{"formula": "Na₃Ta₂BiO₉", "sg": "P3̄m1", "xc": "PBEsol", "wavenumber of the lowest-lying optical phonon at the Brillouin zone centre (negative if imaginary) [cm⁻¹]": -110.0, "average high-frequency dielectric constant": 5.119, "orientationally averaged refractive index in the long-wavelength limit": 2.263, "double refraction (ne − no)": -0.006}
{"formula": "ScHf₃Mo₈", "sg": "R3m", "xc": "r²SCAN", "plasma energy [eV]": 4.84, "r.m.s. Fermi speed [×10⁵ m/s]": 5.62, "ρ·λ [×10⁻¹⁶ Ω m²]": 12.5, "plasma frequency along the direction where it is lowest [eV]": 4.42, "ωp,max [eV]": 5.04, "product of resistivity and electron mean free path along the most favourable axis [×10⁻¹⁶ Ω m²]": 11.6}